At the hybrid DFT (HSE06) level, tetragonal Ga2MoWO8F2 (space group P-4m2) shows a lowest optical phonon at the zone centre (negative if imaginary) of -43.47 cm⁻¹. At the SevenNet-0 (machine-learned potential) level, trigonal ZnIrF6 (space group P-31c) shows a lowest optical phonon at the zone centre (negative if imaginary) of 57.18 cm⁻¹. At the DFT (PBEsol) level, tetragonal ZnCoB (space group P4/nmm) shows a lowest optical phonon at the zone centre (negative if imaginary) of 116.2 cm⁻¹, a resistivity from phonons at 300 K (in the basal plane) of 12.35 μΩ cm, a resistivity from phonons at 300 K (along c) of 21.26 μΩ cm, an electron-phonon coupling constant λ of 0.230 and an electrons' mean free path at 300 K of 13.44 nm. According to rVV10, trigonal HfSnS2Te2 (space group P3m1) (uniaxially strained by +1% along [11-20]) has a lowest optical phonon at the zone centre (negative if imaginary) of 13.94 cm⁻¹. At the MACE-MPA-0 (machine-learned potential) level, Rh2Al3 (space group P-3m1) (on the lattice of Pt2Al3) shows a lowest optical phonon at the zone centre (negative if imaginary) of 153.9 cm⁻¹. At the hybrid DFT (HSE06) level, RbLiMg3O4 (space group Cm) shows a lowest optical phonon at the zone centre (negative if imaginary) of 99.02 cm⁻¹. At the DFT (r2SCAN) level, orthorhombic ScFeO3 (space group Amm2) (remark: not the ground state) shows a lowest optical phonon at the zone centre (negative if imaginary) of 182.8 cm⁻¹. According to rVV10, Nb3SeS5 (space group R3) has a lowest optical phonon at the zone centre (negative if imaginary) of 92.60 cm⁻¹. According to hybrid DFT (HSE06), tetragonal NbAg4 (space group I4/m) (biaxial ε∥ = -1%, (001) plane) has a lowest optical phonon at the zone centre (negative if imaginary) of 114.9 cm⁻¹. According to PET-OMat-S (machine-learned potential), trigonal Co2Ni2Cu (space group P-3m1) has a lowest optical phonon at the zone centre (negative if imaginary) of 84.45 cm⁻¹. At the DFT (PBEsol) level, monoclinic LuTaSe4 (space group P2/c) (uniaxially strained by -3% along [010]) shows a lowest optical phonon at the zone centre (negative if imaginary) of 41.56 cm⁻¹. According to DFT (PBEsol), orthorhombic CoSi (space group Immm) (sheared by +3.38% between the [010] and [001] axes) has a lowest optical phonon at the zone centre (negative if imaginary) of 173.2 cm⁻¹. According to MACE-MPA-0+D3(BJ) (machine-learned potential), rhombohedral Cd2Mg5O7 (space group R3m) has a lowest optical phonon at the zone centre (negative if imaginary) of 34.14 cm⁻¹. At the PET-OMAD-S (machine-learned potential) level, orthorhombic La3LuS4 (space group Cmmm) shows a lowest optical phonon at the zone centre (negative if imaginary) of 57.12 cm⁻¹. At the DFT (r2SCAN) level, rhombohedral Ga5N2Sb3 (space group R3m) shows a lowest optical phonon at the zone centre (negative if imaginary) of 30.17 cm⁻¹. At the PET-MAD-S 1.6 (machine-learned potential) level, trigonal SnSi6C (space group P3m1) shows a lowest optical phonon at the zone centre (negative if imaginary) of 65.83 cm⁻¹.